DFT results

Ba4 Bi3 Cu1 O12 in Im3̄m by r2SCAN (remark: has imaginary modes; without LO-TO splitting) => highest zone-center phonon frequency 576 cm⁻¹
Cu2 In2 S5 Zn1 in C222₁, (011)-oriented surface by r2SCAN => surface ionization energy 5.26 eV